- Cs2PbI4 [C2/m]: r2SCAN with spin–orbit coupling energy separation of the spin-split valence bands 0.00 meV, α (VB spin splitting) 0.00 eV Å, spin-splitting energy ΔE (CB) 0.00 meV, spin-splitting coefficient αCB 0.00 eV Å
- Ca2Pt3Sn5 [Cmc21]: r2SCAN net magnetization 0.00 μB per atom
- C24H40CoN2Si2 [P-1]: r2SCAN+rVV10 energy above hull (E_hull) 182 meV atom⁻¹, energy of cohesion 4.47 eV/atom, mass density 1.28 g/cm^3
- Ca2CdAs2 [Cmc21], 600 K: r2SCAN+rVV10 frequency at which the normalised accumulated lattice thermal conductivity reaches 50% 36 cm⁻¹, frequency at which the normalised accumulated lattice thermal conductivity reaches 90% 120 cm⁻¹